Computed values

Compound & Symmetry & Method & Result \\
\hline
RhPt₃ & P4/mmm & DFT (PBEsol) & conventional cell volume (Z = 1) 58.60 Å³ \\
Y₆Ir₂AuTe₃ & C2/m & r2SCAN+rVV10 & conventional cell volume (24 atoms) 644.6 Å³; volume per atom 26.86 Å³ \\
Ni₅SiS₂ & I4/mmm & r2SCAN+D3(BJ) & conventional cell volume (Z = 2) 205.4 Å³; volume per atom 12.84 Å³ \\
TiTa₇ & P4/mmm & EAM (force field) & conventional cell volume 143.7 Å³; number of atoms in the cell 8; volume per atom 17.96 Å³ \\
kesterite CZGeS & - & r2SCANh & conventional cell volume (Z = 2) 296.5 Å³ \\
Mg₄W₃TeO₁₆ & C2 & hybrid DFT (HSE06) & conventional cell volume 608.6 Å³; number of formula units Z 2 \\
3C-carborundum & F4̄3m & MS2 & conventional cell volume 82.43 Å³; number of atoms in the cell 8 \\
Ca6Cu22Ga & Fm-3m & DFT (r2SCAN) & conventional cell volume (116 atoms) 1793 Å³; volume per atom 15.46 Å³ \\
Y₃Cu₃Sb₄ & I4̄3d & r2SCAN+rVV10 & conventional cell volume (Z = 4) 867.6 Å³ \\
Zr₂GeO₆ & C2/c & DFT (r2SCAN) & conventional cell volume (Z = 8) 787.7 Å³ \\
Al₂PAs & Cm & GFN1-xTB (tight binding) & conventional cell volume 343.1 Å³; number of atoms in the cell 16 \\
IrAgCu2Co4 & P3m1 & DFT (PBEsol) & conventional cell volume (Z = 1) 101.3 Å³; volume per atom 12.66 Å³ \\
Ba₃Zn₂P₄ & C2/m & hybrid DFT (HSE06) & conventional cell volume 466.0 Å³; number of atoms in the cell 18 \\
TiNb2TaC4 & P2/m & DFT (PBE) & conventional cell volume 87.88 Å³; number of atoms in the cell 8 \\
Na₂ZnCl₂Br₂ & Cmmm & PET-OMat-S (machine-learned potential) & conventional cell volume (14 atoms) 370.2 Å³ \\
ScGaInN₃ & Pm & PET-OMat-S (machine-learned potential) & conventional cell volume (12 atoms) 142.6 Å³; volume per atom 11.88 Å³ \\
Tl₂PbBr₄ & C2/m & PET-MAD-S 1.6 (machine-learned potential) & conventional cell volume (14 atoms) 513.1 Å³; volume per atom 36.65 Å³ \\
CoCuAl₂ & I4/mmm & DFT (r2SCAN) & conventional cell volume (16 atoms) 192.4 Å³ \\
TiC₂O₆ & C222 & SevenNet-0 (machine-learned potential) & conventional cell volume (Z = 2) 210.0 Å³ \\
Ag₂Li₃Cl₄Br & R3m & MACE-MPA-0 (machine-learned potential) & conventional cell volume (hexagonal axes) 747.1 Å³; number of formula units Z 3; volume per atom 24.90 Å³ \\
B₇N₂P₅ & I4̄m2 & SG4 & conventional cell volume 273.3 Å³; number of formula units Z 2 \\
half-Heusler LiZnAs & F-43m & RPBE & conventional cell volume (Z = 4) 220.8 Å³ \\
K₂VO(P₂O₇) & P2₁2₁2₁ & r2SCAN+U & conventional cell volume (52 atoms) 780.5 Å³; volume per atom 15.01 Å³ \\
YScAu2Ge2 & P3m1 & AM05 & conventional cell volume (Z = 1) 116.1 Å³ \\
NaHgMnCl₅ & C2/c & r2SCAN+U+rVV10 & conventional cell volume 826.6 Å³; number of atoms in the cell 32 \\
PdZrAs₂ & P4/nmm & PET-OMat-S (machine-learned potential) & conventional cell volume 143.2 Å³; number of atoms in the cell 8; volume per atom 17.90 Å³ \\
osmium digermanide & C2/m & r2SCAN+D4 & conventional cell volume (Z = 4) 186.8 Å³ \\
titanium(IV) oxide & I4/mmm & MACE-MPA-0 (machine-learned potential) & conventional cell volume (Z = 8) 294.7 Å³ \\
scandium orthoaluminate & R32 & SevenNet-l3i5 (machine-learned potential) & conventional cell volume (hexagonal axes) 310.2 Å³; number of atoms in the cell 30 \\
Mg₂PtGaO₆ & R3 & DFT (r2SCAN) & conventional cell volume (hexagonal axes, 30 atoms) 306.0 Å³ \\
Ta₂WOs & Fm3̄m & DFT (r2SCAN) & conventional cell volume (16 atoms) 261.0 Å³ \\
Pt2Ni3 & C2/m & DFT (PBE) & conventional cell volume 129.9 Å³; number of formula units Z 2; volume per atom 12.99 Å³ \\